DFT results

When ordered Ba0.5Sr0.5 (Pm-3m) is calculated with r2SCAN, the cell volume V is 121.4 Å³ and the number of atoms in the cell is 2. We ran LDA on the Mg-Zn-In compound Mg2ZnIn (Cmmm) and found that its volume of the conventional unit cell (8 atoms) is 153.6 Å³.